DFT results

Fe2CoNi2 [I4mm]; revTPSS (remark: another spin order may be lower); magnetic moment per formula unit 7.99 μB